Calculated properties

Pd₃AuB (Pm-3m) by DFT-r2SCAN -> states at Fermi level with spin-orbit coupling 0.11 per eV per atom
Ho2O2Se (I4/mmm) by derived from G0W0 from HSE06 (remark: 4f levels left out) -> widening of HSE06's gap by G0W0 0.84 eV